First-principles data

compound	symmetry	case	method	remark	result
zirconium silicide (ZrSi2)	Cmcm, No. 63	-	r²SCAN+rVV10, for the best-conducting or the mean polarisation	-	energy of the first plasmon for the polarisation of highest conductivity or averaged over polarisations 18.39 eV
MgIrCuSn intermetallic	F-43m, No. 216	-	r²SCAN+rVV10, for the best-conducting or the mean polarisation	-	energy of the first plasmon for the polarisation of highest conductivity or averaged over polarisations 17.86 eV
scandium niobium aluminum carbide (ScNb2AlC2)	P63/mmc, No. 194	-	r²SCAN, for the best-conducting or the mean polarisation	above a zero of ε1 at 1.01 eV that is too damped to count	energy of the first plasmon for the polarisation of highest conductivity or averaged over polarisations 20.25 eV
ScCrC2	P63/mmc	-	r²SCAN, for the best-conducting or the mean polarisation	above a zero of ε1 at 1.44 eV that is too damped to count	energy of the first plasmon for the polarisation of highest conductivity or averaged over polarisations 11.50 eV
sodium calcium copper oxide (NaCa3Cu2O6)	Cm, No. 8	wavelength: 633, thickness: 10	PBEsol, for the best-conducting or the mean polarisation	-	energy of the first plasmon for the polarisation of highest conductivity or averaged over polarisations 2.70 eV
Zr3C2Bi2	R-3m	-	r²SCAN+rVV10, for the best-conducting or the mean polarisation	-	energy of the first plasmon for the polarisation of highest conductivity or averaged over polarisations 16.60 eV
barium mercury germanide (Ba2HgGe2)	Cmmm, No. 65	-	r²SCAN, for the best-conducting or the mean polarisation	above a zero of ε1 at 1.18 eV that is too damped to count	energy of the first plasmon for the polarisation of highest conductivity or averaged over polarisations 10.67 eV
barium thallium germanide (BaTl3Ge)	I4mm, No. 107	wavelength: 532, thickness: 10	PBEsol, for the best-conducting or the mean polarisation	-	energy of the first plasmon for the polarisation of highest conductivity or averaged over polarisations 9.56 eV
barium arsenide (Ba2As)	I4/mmm, No. 139	-	r²SCAN+rVV10, for the best-conducting or the mean polarisation	-	energy of the first plasmon for the polarisation of highest conductivity or averaged over polarisations 9.26 eV
magnesium titanium aluminum boride (Mg6TiAlB4)	P-6m2, No. 187	-	r²SCAN, for the best-conducting or the mean polarisation	-	energy of the first plasmon for the polarisation of highest conductivity or averaged over polarisations 7.64 eV
strontium yttrium sulfide (SrYS2)	R-3m, No. 166	wavelength: 633, thickness: 10	PBEsol, for the best-conducting or the mean polarisation	-	energy of the first plasmon for the polarisation of highest conductivity or averaged over polarisations 2.04 eV
sodium indium hydride (Na4In2H)	Cmmm, No. 65	-	r²SCAN+rVV10, for the best-conducting or the mean polarisation	-	energy of the first plasmon for the polarisation of highest conductivity or averaged over polarisations 1.39 eV
tetragonal GeP	I4mm	wavelength: 800, thickness: 10	PBEsol, for the best-conducting or the mean polarisation	-	energy of the first plasmon for the polarisation of highest conductivity or averaged over polarisations 18.35 eV; ħω at interband Im ε = 1 (best-conducting or mean polarization) 1.12 eV
Bi2Sr2IBr	P4mm, No. 99	-	r²SCAN, for the best-conducting or the mean polarisation	-	energy of the first plasmon for the polarisation of highest conductivity or averaged over polarisations 2.70 eV
calcium palladium platinum germanide (CaPdPtGe2)	I-4m2, No. 119	-	r²SCAN, for the best-conducting or the mean polarisation	above a zero of ε1 at 2.51 eV that is too damped to count	energy of the first plasmon for the polarisation of highest conductivity or averaged over polarisations 15.09 eV
Sr2MgAl3	P63/mmc	-	r²SCAN, for the best-conducting or the mean polarisation	-	energy of the first plasmon for the polarisation of highest conductivity or averaged over polarisations 11.76 eV
CaZr2S3	P-3m1	-	r²SCAN+rVV10, for the best-conducting or the mean polarisation	above a zero of ε1 at 3.15 eV that is too damped to count	energy of the first plasmon for the polarisation of highest conductivity or averaged over polarisations 19.42 eV
Sc2TlC	P63/mmc	wavelength: 633, thickness: 10	r²SCAN, for the best-conducting or the mean polarisation	-	energy of the first plasmon for the polarisation of highest conductivity or averaged over polarisations 12.85 eV
Sr2Pt intermetallic	Pnma, No. 62	-	r²SCAN, for the best-conducting or the mean polarisation	-	energy of the first plasmon for the polarisation of highest conductivity or averaged over polarisations 7.78 eV
hafnium titanium nitride (HfTi3N4)	Pm-3m, No. 221	-	r²SCAN, for the best-conducting or the mean polarisation	-	energy of the first plasmon for the polarisation of highest conductivity or averaged over polarisations 2.77 eV
lithium strontium magnesium phosphide (Li5Sr4Mg11P4)	P4/nmm, No. 129	-	r²SCAN, for the best-conducting or the mean polarisation	above a zero of ε1 at 4.74 eV that is too damped to count	energy of the first plasmon for the polarisation of highest conductivity or averaged over polarisations 12.63 eV
tantalum oxide (Ta3O7)	I-4m2, No. 119	-	r²SCAN+rVV10, for the best-conducting or the mean polarisation	-	energy of the first plasmon for the polarisation of highest conductivity or averaged over polarisations 1.99 eV
calcium lutetium nickel phosphide (CaLuNi2P2)	P63/mmc, No. 194	-	r²SCAN, for the best-conducting or the mean polarisation	-	energy of the first plasmon for the polarisation of highest conductivity or averaged over polarisations 16.99 eV
niobium tin boride (Nb2SnB)	P63/mmc, No. 194	-	r²SCAN, for the best-conducting or the mean polarisation	-	energy of the first plasmon for the polarisation of highest conductivity or averaged over polarisations 19.09 eV